Computed values

| Compound | Space group | Case | Functional | Result |
|---|---|---|---|---|
| Cd3ZnO4 | P-43m | electrons | HSE06 + SOC | peak relaxation-time-normalized power factor at room temperature 1.6 ×10¹⁰ W/(m K² s); peak relaxation-time-normalized power factor at 600 K 4.6 ×10¹⁰ W/(m K² s); peak relaxation-time-normalized power factor at 900 K 8.3 ×10¹⁰ W/(m K² s) |
| Au2Al2SSe3 | C2 | - | DFT-PBEsol | min. optical phonon freq. at Γ (imag. as negative) 35.61 cm^-1; average electronic part of the relative permittivity 8.635; long-wavelength refractive index n$_∞$ averaged over polarisation directions 2.939 |
| Y2Rh3CuSi4 | P-4m2 | - | DFT (r2SCAN) | ρλ product along the least favorable axis 28.3 ×10⁻¹⁶ Ω m² |
| CaCrB$_3$O$_7$ | Cmme | at 600 kelvin | r2SCAN+U | lattice contribution to the thermal conductivity parallel to a 5.0 W/(m·K); b-direction phonon thermal conductivity k$_{ph}$ 6.0 W/(m·K); c-axis lattice thermal conductivity 5.3 W/(m·K) |
| Lu$_2$Co$_3$Ga$_9$ | Cmcm | - | DFT (r2SCAN) | E$_{form}$ -0.4 eV atom⁻¹ |
| ZnMoF5 | C2/c | - | r2SCAN+U | mean atomic volume 14 Å³/atom |
| Cd$_5$Hg$_2$Se$_7$ | P1 | neutral antisite Hg on the Cd sublattice (site 3 of 5), 28-site supercell | r2SCAN+D3(BJ)-ATM | theoretical maximum gap around the Fermi energy 0.411 eV; theoretical HOMO-LUMO gap 0.411 eV |
| V$_5$Se$_4$ | C2/m | - | DFT (r2SCAN) | magnetization M 0.0 μB per atom |